Crystal, Symmetry, Functional, Result
BaMgZrTe4, No. 82, r2SCAN+rVV10, cell volume V 533.4 Å³; number of atoms in the cell 14
Li4AuF5, No. 166, DFT-PBE, cell volume V (hexagonal axes) 288.1 Å³; number of formula units Z 3
Pt3Au5, No. 65, DFT-PBEsol, unit-cell volume (16 atoms) 259.0 Å³
Cu2ZnTiS4, No. 31, MACE-MPA-0 (machine-learned potential), volume of the unit cell 312.9 Å³; number of atoms in the cell 16; volume per atom 19.56 Å³